Computed values

With r²SCAN, we obtain for ScRu4ZnGa2 (space group P4/mmm) a 11 component of the elastic stiffness tensor in Voigt notation of 325 GPa, a 12 component of the elastic stiffness tensor in Voigt notation of 96.9 GPa, a 13 component of the elastic stiffness tensor in Voigt notation of 154 GPa, a 33 component of the elastic stiffness tensor in Voigt notation of 281 GPa, a 44 component of the elastic stiffness tensor in Voigt notation of 104 GPa and a 66 component of the elastic stiffness tensor in Voigt notation of 58.3 GPa.

With r²SCAN, we obtain for Y2FeIrSi2 (space group P-4m2) a 11 component of the elastic stiffness tensor in Voigt notation of 212 GPa, a 12 component of the elastic stiffness tensor in Voigt notation of 59.9 GPa, a 13 component of the elastic stiffness tensor in Voigt notation of 71.4 GPa, a 33 component of the elastic stiffness tensor in Voigt notation of 144 GPa, a 44 component of the elastic stiffness tensor in Voigt notation of 61.8 GPa and a 66 component of the elastic stiffness tensor in Voigt notation of 104 GPa.

Calculations on Ca2Zn5Ga3 (space group Ibam) with r²SCAN yield a 11 component of the elastic stiffness tensor in Voigt notation of 106 GPa, a 12 component of the elastic stiffness tensor in Voigt notation of 53.2 GPa, a 13 component of the elastic stiffness tensor in Voigt notation of 52.4 GPa, a 22 component of the elastic stiffness tensor in Voigt notation of 99.6 GPa, a 23 component of the elastic stiffness tensor in Voigt notation of 39.2 GPa and a 33 component of the elastic stiffness tensor in Voigt notation of 99.4 GPa.

Calculations on V2Se3 (space group P-1) with r²SCAN yield a 24 component of the elastic stiffness tensor in Voigt notation of 1.6 GPa, a 25 component of the elastic stiffness tensor in Voigt notation of 1.3 GPa, a 26 component of the elastic stiffness tensor in Voigt notation of 9.1 GPa, a 34 component of the elastic stiffness tensor in Voigt notation of -1.1 GPa, a 35 component of the elastic stiffness tensor in Voigt notation of 7.9 GPa and a 36 component of the elastic stiffness tensor in Voigt notation of -6.9 GPa.

With r²SCAN, we obtain for CaMg4Pd5 (space group P4/mmm) a 11 component of the elastic stiffness tensor in Voigt notation of 95.6 GPa, a 12 component of the elastic stiffness tensor in Voigt notation of 89.9 GPa, a 13 component of the elastic stiffness tensor in Voigt notation of 82.5 GPa, a 33 component of the elastic stiffness tensor in Voigt notation of 131 GPa, a 44 component of the elastic stiffness tensor in Voigt notation of 48.1 GPa and a 66 component of the elastic stiffness tensor in Voigt notation of 47.4 GPa.

Calculations on Tb3ONSe2 (space group C2/m) with r²SCAN yield a 11 component of the elastic stiffness tensor in Voigt notation of 149 GPa, a 12 component of the elastic stiffness tensor in Voigt notation of 46.7 GPa, a 13 component of the elastic stiffness tensor in Voigt notation of 41.0 GPa, a 22 component of the elastic stiffness tensor in Voigt notation of 169 GPa, a 23 component of the elastic stiffness tensor in Voigt notation of 62.7 GPa and a 33 component of the elastic stiffness tensor in Voigt notation of 144 GPa.

Calculations on BaAg2SnSe2S2 (space group C2) with r2SCAN+rVV10 yield a 46 component of the elastic stiffness tensor in Voigt notation of -0.8 GPa.

With r²SCAN, we obtain for Ag5Au4Sb (space group P-1) a 45 component of the elastic stiffness tensor in Voigt notation of 3.7 GPa, a 46 component of the elastic stiffness tensor in Voigt notation of 4.3 GPa and a 56 component of the elastic stiffness tensor in Voigt notation of 5.7 GPa.

With r2SCAN+U, we obtain for dichromium pentoxide (Cr2O5) (space group P2_12_12_1) a 11 component of the elastic stiffness tensor in Voigt notation of 124 GPa, a 12 component of the elastic stiffness tensor in Voigt notation of 19.0 GPa, a 13 component of the elastic stiffness tensor in Voigt notation of 23.5 GPa, a 22 component of the elastic stiffness tensor in Voigt notation of 58.2 GPa, a 23 component of the elastic stiffness tensor in Voigt notation of 43.2 GPa and a 33 component of the elastic stiffness tensor in Voigt notation of 73.2 GPa.

Calculations on Ni3PtTe8 (space group C2/m) with r2SCAN+rVV10 yield a 46 component of the elastic stiffness tensor in Voigt notation of 10.3 GPa.

Calculations on ScCoC2 (space group P4/nmm) with r²SCAN yield a 11 component of the elastic stiffness tensor in Voigt notation of 358 GPa, a 12 component of the elastic stiffness tensor in Voigt notation of 157 GPa, a 13 component of the elastic stiffness tensor in Voigt notation of 120 GPa, a 33 component of the elastic stiffness tensor in Voigt notation of 439 GPa, a 44 component of the elastic stiffness tensor in Voigt notation of 82.1 GPa and a 66 component of the elastic stiffness tensor in Voigt notation of 189 GPa.

With r2SCAN+U, we obtain for ilmenite-type MnVO3 (space group P-1) a 11 component of the elastic stiffness tensor in Voigt notation of 316 GPa, a 12 component of the elastic stiffness tensor in Voigt notation of 150 GPa, a 13 component of the elastic stiffness tensor in Voigt notation of 109 GPa, a 22 component of the elastic stiffness tensor in Voigt notation of 256 GPa, a 23 component of the elastic stiffness tensor in Voigt notation of 102 GPa and a 33 component of the elastic stiffness tensor in Voigt notation of 236 GPa.

Calculations on Gd2Zn(SO4)2(TeO3)2 (space group P-1) with r²SCAN yield a 11 component of the elastic stiffness tensor in Voigt notation of 107 GPa, a 12 component of the elastic stiffness tensor in Voigt notation of 23.3 GPa, a 13 component of the elastic stiffness tensor in Voigt notation of 40.0 GPa, a 22 component of the elastic stiffness tensor in Voigt notation of 100 GPa, a 23 component of the elastic stiffness tensor in Voigt notation of 35.5 GPa and a 33 component of the elastic stiffness tensor in Voigt notation of 78.6 GPa.

Calculations on Cu2GeTeS2 (space group Imm2) with r²SCAN yield a 11 component of the elastic stiffness tensor in Voigt notation of 127 GPa, a 12 component of the elastic stiffness tensor in Voigt notation of 30.3 GPa, a 13 component of the elastic stiffness tensor in Voigt notation of 56.8 GPa, a 22 component of the elastic stiffness tensor in Voigt notation of 131 GPa, a 23 component of the elastic stiffness tensor in Voigt notation of 53.1 GPa and a 33 component of the elastic stiffness tensor in Voigt notation of 100 GPa.

Calculations on Sr3O2(PO4) (space group Cmc2_1) with r2SCAN and HSE06 yield a 11 component of the elastic stiffness tensor in Voigt notation of 113 GPa, a 12 component of the elastic stiffness tensor in Voigt notation of 33.2 GPa, a 13 component of the elastic stiffness tensor in Voigt notation of 52.4 GPa, a 22 component of the elastic stiffness tensor in Voigt notation of 74.6 GPa, a 23 component of the elastic stiffness tensor in Voigt notation of 49.8 GPa and a 33 component of the elastic stiffness tensor in Voigt notation of 107 GPa.

Calculations on V2FeB2 (space group P4/mbm) with r²SCAN yield a 11 component of the elastic stiffness tensor in Voigt notation of 508 GPa, a 12 component of the elastic stiffness tensor in Voigt notation of 96.2 GPa, a 13 component of the elastic stiffness tensor in Voigt notation of 181 GPa, a 33 component of the elastic stiffness tensor in Voigt notation of 428 GPa, a 44 component of the elastic stiffness tensor in Voigt notation of 249 GPa and a 66 component of the elastic stiffness tensor in Voigt notation of 217 GPa.